{"compound": "As₂SeS₂", "space_group": "P2₁/c, No. 14", "system": "S interstitial", "method": "r2SCAN+rVV10 with HSE06 band edges", "zero phonon line (electron capture at charge +1) [eV]": 1.57, "relaxation energy (electron capture at charge +1) [eV]": 0.25, "mean phonon energy (electron capture at charge +1) [meV]": 23, "lower bound on the Huang Rhys factor (electron capture at charge +1)": 10.6, "classical barrier to nonradiative capture (electron capture at charge +1) [eV]": 1.77, "emission peak if radiative (electron capture at charge +1) [eV]": 1.32}
{"compound": "LaLi₂KCl₆", "space_group": "R3, No. 146", "method": "r2SCAN+rVV10", "energy of formation [eV per atom]": -2.40}
{"compound": "film of AlGaAs₂ (100) (P4̄m2) [zincblende (110)] on Bi₂In₄S₉ (001) (P2₁/m)", "method": "r2SCAN+rVV10", "work of separation [J/m²]": 1.20, "shortest distance across [Å]": 2.27, "interface dipole [eV]": 0.00}
{"compound": "AgCu5F12", "space_group": "P-1", "method": "r2SCAN meta-GGA", "elastic constant (C11) [GPa]": 98.8, "elastic constant (C12) [GPa]": 73.3, "elastic constant (C13) [GPa]": 67.6, "elastic constant (C22) [GPa]": 97.7, "elastic constant (C23) [GPa]": 61.9, "elastic constant (C33) [GPa]": 98.8}
{"compound": "Co2O3", "space_group": "R-3", "method": "r2SCAN+U", "hole mass (in the ab plane) [m_e]": 4.6, "hole mass (along c) [m_e]": 9.6}
{"compound": "NbWRu6Si4", "space_group": "I4/mmm", "system": "at 6 GPa", "method": "r2SCAN meta-GGA", "calculated band gap [eV]": 0.00}
{"compound": "Ta₂MgO₆", "space_group": "P321, No. 150", "method": "r2SCAN meta-GGA", "elastic constant (C11) [GPa]": 335, "elastic constant (C12) [GPa]": 123, "elastic constant (C13) [GPa]": 154, "elastic constant (C33) [GPa]": 345, "elastic constant (C44) [GPa]": 140, "elastic constant (C14) [GPa]": 2.8}
{"compound": "Cd3TeS2", "space_group": "Fdd2", "system": "at 300 K", "method": "r2SCAN+rVV10", "lattice thermal conductivity within one 100 nm grain (a) [W/(m K)]": 1.6, "lattice thermal conductivity within one 100 nm grain (b) [W/(m K)]": 1.2, "lattice thermal conductivity within one 100 nm grain (c) [W/(m K)]": 1.5}
{"compound": "K2ZnF4", "space_group": "I4/mmm", "system": "at 300 K", "method": "r2SCAN meta-GGA", "lattice thermal conductivity within one 100 nm grain (a) [W/(m K)]": 2.0, "lattice thermal conductivity within one 100 nm grain (b) [W/(m K)]": 2.0, "lattice thermal conductivity within one 100 nm grain (c) [W/(m K)]": 1.3}
{"compound": "SrPdO(PO4)", "space_group": "C2/c", "method": "r2SCAN meta-GGA", "energy of formation [eV per atom]": -2.14}
{"compound": "GaAlN2", "space_group": "C2/m", "method": "HSE06 hybrid DFT", "calculated smallest direct gap [eV]": 1.402}
{"compound": "AlCd₂AgS₄", "space_group": "I4̄2m, No. 121", "method": "r2SCAN meta-GGA", "mean linear thermal expansion (100 K) [ppm/K]": 1.2, "mean linear thermal expansion (200 K) [ppm/K]": 4.2, "mean linear thermal expansion (300 K) [ppm/K]": 5.3, "mean linear thermal expansion (400 K) [ppm/K]": 5.8, "mean linear thermal expansion (500 K) [ppm/K]": 6.0, "mean linear thermal expansion (700 K) [ppm/K]": 6.2}
{"compound": "C₁₀H₁₄Cl₂CoN₂O₂", "space_group": "P1̄, No. 2", "method": "r2SCAN+rVV10", "energy of formation [eV per atom]": -0.33}
{"compound": "NiCo2In3", "space_group": "P4/mmm", "method": "AM05", "net moment [μB per atom]": 0.15}
{"compound": "(001)-oriented Al₁₂Ti surface", "space_group": "Im3̄, No. 204", "system": "11.4 Å thin film", "method": "MS1", "calculated band gap [eV]": 0.00}
{"compound": "Co2FeSnO6", "space_group": "R3", "method": "r2SCAN+U", "vibrational free energy (50 K) [meV/atom]": 70, "vibrational free energy (100 K) [meV/atom]": 69, "vibrational free energy (200 K) [meV/atom]": 63, "vibrational free energy (298 K) [meV/atom]": 49, "vibrational free energy (600 K) [meV/atom]": -28, "vibrational free energy (1000 K) [meV/atom]": -186}
{"compound": "AlIr₃V₂", "space_group": "P4/mmm, No. 123", "method": "r2SCAN meta-GGA", "sizes of spin moments (with spin-orbit coupling, V) [μB]": 0.73}
{"compound": "OsKBr₆", "space_group": "C2/c, No. 15", "method": "r2SCAN+rVV10", "largest spin moment within a sphere [μB]": 1.68, "best other order less best altermagnet [meV per magnetic atom]": -17}
{"compound": "Zn₃PtSc₄", "space_group": "P4/mmm, No. 123", "method": "r2SCAN meta-GGA", "interband ε2 (0.5 eV)": 26, "interband ε2 (0.75 eV)": 9.3, "interband ε2 (1 eV)": 17, "interband ε2 (1.25 eV)": 21, "interband ε2 (1.5 eV)": 17, "interband ε2 (2 eV)": 13}
{"compound": "Ag₂Ru₂La₇", "space_group": "Imm2, No. 44", "method": "r2SCAN meta-GGA", "energy above hull [meV/atom]": 77, "cohesive energy [eV/atom]": 4.39, "density [g/cm³]": 7.10}
{"compound": "α-quartz SiO₂", "space_group": "P3₂21, No. 154", "system": "complex of C incorporated on the O sublattice and C incorporated on the O sublattice", "method": "PBE0", "remark": "C_O–C_O(-2) has rearranged away from the named sites", "binding energy (positive if they attract) (C_O(-1) + C_O(-1) → C_O–C_O(-2)) [eV]": 1.75}
{"compound": "Zn₂Ag₄CaSr₅", "space_group": "C2/m, No. 12", "system": "P = 2 GPa", "method": "r2SCAN meta-GGA", "lowest optical phonon at the zone centre (negative if imaginary) [cm⁻¹]": 34.26}
{"compound": "Ti₃Te₂", "space_group": "I4/mmm, No. 139", "method": "r2SCAN+rVV10", "shear modulus [GPa]": 33.3, "Young's modulus [GPa]": 81.6, "Poisson ratio": 0.23, "density [g/cm³]": 6.01, "hydrostatic bulk modulus [GPa]": 40.6, "universal anisotropy index": 2.9}
{"compound": "VCuO₃", "space_group": "Cmcm, No. 63", "method": "MVS", "calculated band gap [eV]": 0.00}
{"compound": "AmZnLaBaO₅", "space_group": "Fmmm, No. 69", "method": "r2SCAN meta-GGA", "energy above hull [meV/atom]": 22, "cohesive energy [eV/atom]": 5.57, "density [g/cm³]": 8.20}
{"compound": "K₃Rb₃TeS₂Se₃", "space_group": "R3, No. 146", "method": "HSE06 hybrid DFT", "lowest optical phonon at the zone centre (negative if imaginary) [cm⁻¹]": 41.77}
{"compound": "Ca₃GeN", "space_group": "Pm3̄m, No. 221", "method": "r2SCAN meta-GGA", "mean Bader basin volume (Ca) [Å³]": 14.4, "mean Bader basin volume (Ge) [Å³]": 47.4, "mean Bader basin volume (N) [Å³]": 19.3}
{"compound": "Mo₃ZrS₅Te₃", "space_group": "P3m1, No. 156", "system": "P incorporated on the S sublattice (site 4 of 5), 1 out of 20", "method": "PET-OMat-S (machine-learned potential)", "remark": "doubtful: it includes the strain energy of another functional's geometry", "substitution energy [eV]": 1.71}
{"compound": "CdCu₂GeSe₂Te₂", "space_group": "Fmm2, No. 42", "system": "uniaxial strain ∥ [100]: -2.4%", "method": "BEEF-vdW", "density of states within about 0.2 eV of the Fermi level [states/eV per atom]": 0.082, "energy relative to the unstrained cell [meV/atom]": 2.693, "uniaxial stress, positive in tension [GPa]": -1.284}
{"compound": "amorphous Si4O5N2", "system": "As on Si's site", "method": "HSE06 hybrid DFT", "remark": "this method missed its lab check in oxides; a learned potential made the glass; HSE06 spreads holes too much in silica", "standard deviation over sites of the vertical level above valence band (charge +1 to 0) [eV]": 0.41, "standard deviation over sites of the vertical level above valence band (charge 0 to -1) [eV]": 0.45}
{"compound": "Sn₂Ag₂Ca₂Sr", "space_group": "R3̄m, No. 166", "method": "r2SCAN meta-GGA", "interband ε2 (0.5 eV)": 0.88, "interband ε2 (0.75 eV)": 0.06, "interband ε2 (1 eV)": 3.8, "interband ε2 (1.25 eV)": 9.6, "interband ε2 (1.5 eV)": 7.6, "interband ε2 (2 eV)": 23}
{"compound": "AgLa₃SiS₇", "space_group": "P6₃, No. 173", "method": "r2SCAN meta-GGA", "energy above hull [meV/atom]": 0.0, "cohesive energy [eV/atom]": 5.20, "density [g/cm³]": 4.65}